Q: What does r²SCAN give for orthorhombic BaYCuSi₃ (Fmmm)?
A: The interband ε2 (0.5 eV) is 21, the interband ε2 (0.75 eV) is 12, the interband ε2 (1 eV) is 9.4, the interband ε2 (1.25 eV) is 16, the interband ε2 (1.5 eV) is 17 and the interband ε2 (2 eV) is 15.

Q: What does r²SCAN give for tetragonal HfZrZn₂ (P4/mmm)?
A: The interband ε2 (3 eV) is 13 and the interband ε2 (5 eV) is 6.8.

Task: estimate the r²SCAN result for Y2RhIrSi4 (Amm2).
Answer: interband ε2 (3 eV) 10 and interband ε2 (5 eV) 7.7

Task: estimate the r²SCAN result for tetragonal ScPd₆Au (P4/mmm).
Answer: interband ε2 (0.5 eV) 71, interband ε2 (0.75 eV) 38, interband ε2 (1 eV) 43, interband ε2 (1.25 eV) 31, interband ε2 (1.5 eV) 22 and interband ε2 (2 eV) 18

Task: estimate the r²SCAN result for tetragonal YbPdAuSi₂ (I4̄m2).
Answer: interband ε2 (3 eV) 8.7 and interband ε2 (5 eV) 7.9

Task: estimate the r²SCAN result for rhombohedral FeNi₂Al₄ (R3̄m).
Answer: interband ε2 (0.5 eV) 49, interband ε2 (0.75 eV) 46, interband ε2 (1 eV) 34, interband ε2 (1.25 eV) 28, interband ε2 (1.5 eV) 28 and interband ε2 (2 eV) 19

Q: What does r²SCAN give for Ba2MgZn4In3 (P-4m2)?
A: The interband ε2 (3 eV) is 12 and the interband ε2 (5 eV) is 4.1.

Q: What does r²SCAN give for hexagonal MgZrPd (P6̄2m)?
A: The interband ε2 (3 eV) is 11 and the interband ε2 (5 eV) is 7.3.

Q: What does r²SCAN give for Ca3Ge2N2 (P21/m)?
A: The interband ε2 (3 eV) is 6.1 and the interband ε2 (5 eV) is 6.4.

Q: What does r²SCAN give for monoclinic Mg₃InSn (P2₁/m)?
A: The interband ε2 (3 eV) is 7.2 and the interband ε2 (5 eV) is 1.3.

Task: estimate the r²SCAN result for monoclinic Y₆CO₂N₃ (C2/m).
Answer: interband ε2 (0.5 eV) 6.9, interband ε2 (0.75 eV) 1.6, interband ε2 (1 eV) 0.68, interband ε2 (1.25 eV) 0.37, interband ε2 (1.5 eV) 0.46 and interband ε2 (2 eV) 3.3

Task: estimate the r²SCAN+rVV10 result for tetragonal SrCaZn₂Bi₄ (I4mm).
Answer: interband ε2 (3 eV) 22 and interband ε2 (5 eV) 8.2

Task: estimate the r²SCAN result for tetragonal Sr₂Pd₃Ga₄Sn (P4̄m2).
Answer: interband ε2 (0.5 eV) 74, interband ε2 (0.75 eV) 59, interband ε2 (1 eV) 37, interband ε2 (1.25 eV) 22, interband ε2 (1.5 eV) 18 and interband ε2 (2 eV) 15

Task: estimate the r²SCAN result for Sr3Ag2Si4 (C2/m).
Answer: interband ε2 (3 eV) 12 and interband ε2 (5 eV) 6.2

Q: What does r²SCAN give for tetragonal Y₃Ni₂Au (P4/mmm)?
A: The interband ε2 (0.5 eV) is 32, the interband ε2 (0.75 eV) is 19, the interband ε2 (1 eV) is 14, the interband ε2 (1.25 eV) is 13, the interband ε2 (1.5 eV) is 10 and the interband ε2 (2 eV) is 8.1.

Task: estimate the r²SCAN result for Y2ZnGa (Fm-3m).
Answer: interband ε2 (3 eV) 17 and interband ε2 (5 eV) 6.8

Task: estimate the r²SCAN result for tetragonal Sc₅Co₄Ru (P4/mmm).
Answer: interband ε2 (3 eV) 15 and interband ε2 (5 eV) 12

Q: What does r²SCAN give for Sc2HfRh5B2 (P4/mbm)?
A: The interband ε2 (0.5 eV) is 54, the interband ε2 (0.75 eV) is 54, the interband ε2 (1 eV) is 31, the interband ε2 (1.25 eV) is 23, the interband ε2 (1.5 eV) is 18 and the interband ε2 (2 eV) is 15.

Task: estimate the r²SCAN result for orthorhombic NiRu₃Ga₄ (Pmmm).
Answer: interband ε2 (3 eV) 11 and interband ε2 (5 eV) 5.9

Task: estimate the r²SCAN result for Zr6Zn5Ga (Immm).
Answer: interband ε2 (0.5 eV) 25, interband ε2 (0.75 eV) 30, interband ε2 (1 eV) 26, interband ε2 (1.25 eV) 23, interband ε2 (1.5 eV) 23 and interband ε2 (2 eV) 29

Q: What does r²SCAN give for rhombohedral La₂P₃ (R3̄m)?
A: The interband ε2 (0.5 eV) is 31, the interband ε2 (0.75 eV) is 20, the interband ε2 (1 eV) is 16, the interband ε2 (1.25 eV) is 16, the interband ε2 (1.5 eV) is 16 and the interband ε2 (2 eV) is 16.

Task: estimate the r²SCAN result for cubic Y₂CuGa (Fm3̄m).
Answer: interband ε2 (0.5 eV) 30, interband ε2 (0.75 eV) 49, interband ε2 (1 eV) 20, interband ε2 (1.25 eV) 20, interband ε2 (1.5 eV) 23 and interband ε2 (2 eV) 18

Task: estimate the r²SCAN result for monoclinic BaPd₂In₂ (C2/m).
Answer: interband ε2 (3 eV) 6.0 and interband ε2 (5 eV) 4.8

Q: What does r²SCAN give for rhombohedral Sc₄MgCu₂Au (R3̄m)?
A: The interband ε2 (3 eV) is 9.1 and the interband ε2 (5 eV) is 7.8.

Task: estimate the r²SCAN result for tetragonal Sc₂ZrAlO (P4/mmm).
Answer: interband ε2 (3 eV) 12 and interband ε2 (5 eV) 5.5

Q: What does r²SCAN give for Nb2NiGe2 (C2/m)?
A: The interband ε2 (3 eV) is 16 and the interband ε2 (5 eV) is 11.

Task: estimate the r²SCAN result for tetragonal Co₂RhAl₃ (P4/mmm).
Answer: interband ε2 (3 eV) 10 and interband ε2 (5 eV) 7.3

Q: What does r²SCAN give for Sr2GaAl2 (C2/m)?
A: The interband ε2 (0.5 eV) is 40, the interband ε2 (0.75 eV) is 24, the interband ε2 (1 eV) is 20, the interband ε2 (1.25 eV) is 20, the interband ε2 (1.5 eV) is 19 and the interband ε2 (2 eV) is 13.

Task: estimate the r²SCAN result for tetragonal Ta₃Mo₂Pd (P4/mmm).
Answer: interband ε2 (0.5 eV) 79, interband ε2 (0.75 eV) 40, interband ε2 (1 eV) 36, interband ε2 (1.25 eV) 36, interband ε2 (1.5 eV) 36 and interband ε2 (2 eV) 37

Task: estimate the r²SCAN result for Rh3S4 (Fd-3m).
Answer: interband ε2 (0.5 eV) 71, interband ε2 (0.75 eV) 22, interband ε2 (1 eV) 7.4, interband ε2 (1.25 eV) 4.9, interband ε2 (1.5 eV) 6.1 and interband ε2 (2 eV) 15

Task: estimate the r²SCAN result for Mg3Ga4Al (Pmma).
Answer: interband ε2 (0.5 eV) 233, interband ε2 (0.75 eV) 115, interband ε2 (1 eV) 57, interband ε2 (1.25 eV) 34, interband ε2 (1.5 eV) 26 and interband ε2 (2 eV) 20

Q: What does r²SCAN give for tetragonal ZrVAl₆ (P4/mmm)?
A: The interband ε2 (3 eV) is 23 and the interband ε2 (5 eV) is 16.